Simulation summary

According to r²SCAN, HoZn2 (Imma) has a volume of the conventional unit cell of 231.4 Å³, a number of formula units Z of 4 and a volume per atom of 19.28 Å³.
At the MACE-MPA-0 (machine-learned potential) level, wolframite-type NiMoO₄ (remark: not the ground state) shows a volume of the conventional unit cell of 133.4 Å³ and a number of atoms in the cell of 12.
At the PBE+U level, BiMn₆CoO₁₂ (P1) shows a volume of the conventional unit cell (20 atoms) of 215.2 Å³.
At the r2SCANh level, B1 RbI shows a volume of the conventional unit cell of 405.3 Å³ and a number of formula units Z of 4.
At the PET-MAD-S 1.6+D3(BJ) (machine-learned potential) level, La₂Ga₂Te₂SeS (Pm) shows a volume of the conventional unit cell of 214.7 Å³, a number of atoms in the cell of 8 and a volume per atom of 26.84 Å³.
At the r²SCAN level, NiGaSb (R3̄m) shows a volume of the conventional unit cell (hexagonal axes) of 321.7 Å³ and a number of atoms in the cell of 18.
According to r2SCAN+rVV10, FeS2 (I-42d) has a volume of the conventional unit cell of 245.0 Å³ and a number of atoms in the cell of 12.
According to r2SCAN+rVV10, Rb₂NiVS₄ (Fddd) has a volume of the conventional unit cell (Z = 8) of 1640 Å³ and a volume per atom of 25.62 Å³.
At the PET-OMat-S (machine-learned potential) level, NiAs-type BiNi shows a volume of the conventional unit cell (4 atoms) of 78.23 Å³ and a volume per atom of 19.56 Å³.
At the PET-OMat-S (machine-learned potential) level, CoNi₂B₃ (Cmcm) shows a volume of the conventional unit cell of 190.7 Å³ and a number of formula units Z of 4.
At the LDA level, MoCl6 (Im-3m) shows a volume of the conventional unit cell (14 atoms) of 429.2 Å³.
According to MACE-MPA-0+D3(BJ) (machine-learned potential), LiNO₃ (R3̄c) has a volume of the conventional unit cell (hexagonal axes, Z = 6) of 298.7 Å³.